1. orthorhombic ordered Rb0.5Na0.5AuO2 (#65): r2SCAN+rVV10 bulk modulus 45 GPa
2. tetragonal F4PbSn: r2SCAN volume 16.3 Å³ per atom
3. tetragonal ordered InAs0.25P0.75 (#121): r2SCAN volume 26.4 Å³ per atom
4. tetragonal Mg-Cd-In compound Mg2CdIn (#139): r2SCAN share of sunlight that a flat surface absorbs 16 %, plasmonic quality −ε1/ε2 at 250 nm 4.40, reflectance at 250 nm 85 %, transmittance of daylight through a film 10 nm thick 14 %, contrast of the reflectance between polarisations at 250 nm 1 points
5. orthorhombic platinum boride Pt3B (#74): r2SCAN density 18.05 g/cm³, cohesive energy 6.01 eV/atom, states at Fermi level 0.51 per eV per atom
6. tetragonal As2O4Si (#84): r2SCAN computed band gap 1.86 eV
7. rhombohedral ordered ZnSe0.5Te0.5 (#160): PBEsol density 5.568 g/cm³, mean distance to the nearest neighbour 2.490 Å, lattice constant a 4.145 Å, lattice constant c 20.29 Å, mean distance from the Zn site to its 4 nearest neighbours 2.539 Å
8. monoclinic iron ruthenium oxide FeRuO4 (#14): r2SCAN density 5.91 g/cm³, energy above competing phases -6 meV/atom, cohesive energy 5.05 eV/atom
9. SrPa2O6 (Pnma): r2SCAN net moment 0.00 μB per atom
10. NiCu2Ag (P4/mmm): PBEsol (remark: without LO-TO splitting) top optical phonon 246 cm⁻¹
11. tetragonal holmium aluminum germanide Ho2AlGe2 (#127): a learned potential, quasi-harmonic to first order, on a structure that the potential relaxed and DFT didn't mean linear thermal expansion at 300 K by a learned potential 14.4 10⁻⁶/K, mean Grüneisen parameter at 300 K by a learned potential 1.87, thermal pressure coefficient at 300 K by a learned potential 3.60 MPa/K, thermal expansion along a at 300 K by a learned potential 20.4 10⁻⁶/K, thermal expansion along b at 300 K by a learned potential 20.4 10⁻⁶/K, thermal expansion along c at 300 K by a learned potential 2.3 10⁻⁶/K
12. monoclinic B3FO4 (#14): r2SCAN density 1.93 g/cm³, energy above competing phases 35 meV/atom, cohesive energy 6.44 eV/atom